Computed values

Within r2SCAN, Ga3Bi in P63/mmc is found to have an unscreened Drude plasma frequency ħω_p of 7.39 eV, a minimum unscreened plasma energy over polarizations of 6.65 eV, an energy of the lowest-lying plasmon of 13.59 eV, a plasmonic FOM (−Re ε/Im ε) at 633 nm of 0.91, a solar absorptance αs (opaque) of 18 % and a luminous transmittance of a 10 nm thick film of 11 %.

Within MACE-MPA-0 (machine-learned potential), Ti2Ni5 in R-3m is found to have an incompressibility of 166 GPa.